La2Sn2O7 pyrochlore; r²SCAN; unit-cell volume (88 atoms): 1235 Å³
MnRh4CuGa2 [#123]; r²SCAN; unit-cell volume: 106.6 Å³; number of formula units Z: 1
CdHgSe2 [#156]; Stillinger-Weber (force field); unit-cell volume (4 atoms): 111.6 Å³; volume per atom: 27.91 Å³
CdAs2 [P41212]; r²SCAN; unit-cell volume (Z = 8): 658.8 Å³
double perovskite Ba2YSbO6 [Fm-3m]; r²SCAN; unit-cell volume: 600.0 Å³; number of atoms in the cell: 40
CuB2P5 [#121]; r²SCAN; unit-cell volume (16 atoms): 227.7 Å³
CoMnBO5 [#14]; r²SCAN+U; unit-cell volume: 272.6 Å³; number of formula units Z: 4; volume per atom: 8.520 Å³
TiVMoCo [#44]; vdW-DF2; unit-cell volume: 116.0 Å³; number of atoms in the cell: 8
Mg2SiS4 [#227]; r²SCAN; unit-cell volume: 1051 Å³; number of atoms in the cell: 56; volume per atom: 18.77 Å³
SrGeO3 [#2]; r²SCAN; unit-cell volume (Z = 6): 453.6 Å³
Pb2Hg2S3Te [#38]; r²SCAN; unit-cell volume: 497.3 Å³; number of formula units Z: 2
NbTi3O8 [#186]; GFN1-xTB (tight binding); unit-cell volume: 244.8 Å³; number of atoms in the cell: 24; volume per atom: 10.20 Å³
rock-salt ScP; PET-OMat-S (machine-learned potential); unit-cell volume (Z = 4): 150.6 Å³
LaSc5N6 [#164]; r²SCAN+SOC; unit-cell volume (Z = 1): 148.9 Å³
HfNiRhPt [Pmmm]; r²SCAN; unit-cell volume (Z = 1): 58.60 Å³; volume per atom: 14.65 Å³
Mo4InB4 [#59]; r²SCAN; unit-cell volume (18 atoms): 214.6 Å³
TiNbO4 [#22]; PBEsol; unit-cell volume (24 atoms): 291.1 Å³; volume per atom: 12.13 Å³
Pd6Cu2Al [#69]; r²SCAN; unit-cell volume: 501.5 Å³; number of formula units Z: 4; volume per atom: 13.93 Å³
Nb3Cr [#71]; SevenNet-l3i5 (machine-learned potential) (remark: doubtful: it relaxed to a cell whose proportions differ from the given one's by over 8%); unit-cell volume: 134.9 Å³; number of atoms in the cell: 8
UCdNAs [#166]; r²SCAN (remark: doubtful); unit-cell volume (hexagonal axes): 467.6 Å³; number of atoms in the cell: 24
Ca2HfSe4 [#11]; PBEsol; unit-cell volume: 378.7 Å³; number of formula units Z: 2
AuGaBi2 [#123]; PBEsol; unit-cell volume (Z = 1): 94.70 Å³
Hg2Zn2S3Se [#156]; PBE; unit-cell volume (8 atoms): 195.0 Å³
CaY2Ir2 [#127]; r²SCAN; unit-cell volume: 227.6 Å³; number of formula units Z: 2
Nb5AuBeGe [#69]; r²SCAN; unit-cell volume: 1052 Å³; number of atoms in the cell: 64
CoIrAl5 [Cm]; PBEsol; unit-cell volume (Z = 2): 197.1 Å³; volume per atom: 14.08 Å³
BiAuSe2 [#166]; r²SCAN+rVV10; unit-cell volume (hexagonal axes): 379.4 Å³; number of atoms in the cell: 12
RuPt4Al2 [#107]; MACE-MPA-0 (machine-learned potential); unit-cell volume (Z = 2): 211.8 Å³
MgZn2Se3 [#44]; MACE-MPA-0 (machine-learned potential); unit-cell volume: 298.3 Å³; number of atoms in the cell: 12; volume per atom: 24.86 Å³
SrCO [I4mm]; r²SCAN; unit-cell volume (6 atoms): 97.50 Å³
Sr2ZnO2Br2 [#12]; r²SCAN+D3(BJ)-ATM; unit-cell volume (Z = 2): 302.8 Å³
Sr6(O2)7 [#12]; r²SCAN+rVV10; unit-cell volume (Z = 8): 2221 Å³